- NaNi(SO4)F·2H2O (P21/m): r2SCAN+U magnetic moment 0.00 μB per atom
- Ta2VSn (Ama2): r2SCAN meta-GGA magnetic moment 0.00 μB per atom